Computed values

Calculations on Ti4ZnSnN2 [P-6m2, no. 187] with DFT-r2SCAN yield a bare conduction-electron plasma energy E_p of 3.26 eV, a lowest bare plasma energy over all polarisations of 1.91 eV, a lowest-energy plasmon of 15.04 eV, a quasi-static Q_LSPR (−ε_1/ε_2) at 633 nm of 0.01, a solar absorptance of an opaque sample of 42 % and a daylight transmittance of a 10 nm film of 25 %.